## zirconium(IV) nitride in #62
Boltzmann equation in r2SCAN results
fraction of the phonon thermal conductivity carried by interband tunneling at 300 K (r2SCAN BTE): 12.72 %
highest-to-lowest directional ratio of lattice thermal conductivity κl at 300 K obtained by solving the BTE with r2SCAN force constants: 2.66
smallest principal value of the lattice thermal conductivity tensor at 300 K from the Boltzmann transport equation with r²SCAN: 3.04 W/(m K)
mean fractional phonon linewidth at T = 300 K from r²SCAN Boltzmann transport calculations: 2.31 %
κl,avg at T = 300 K (r²SCAN): 5.05 W/(m K)

## LiBe2AlS4 in Pna21
Boltzmann equation in r2SCAN results
fraction of the phonon thermal conductivity carried by interband tunneling at 300 K (r2SCAN BTE): 1.05 %
highest-to-lowest directional ratio of lattice thermal conductivity κl at 300 K obtained by solving the BTE with r2SCAN force constants: 1.37
r2SCAN phonon thermal conductivity κph in the direction of poorest heat conduction at 300 K: 21.1 W/(m K)
mean fractional phonon linewidth at T = 300 K from r²SCAN Boltzmann transport calculations: 0.65 %
isotropic average of the lattice thermal conductivity tensor at 300 K (Boltzmann transport, r2SCAN meta-GGA): 25.86 W/(m K)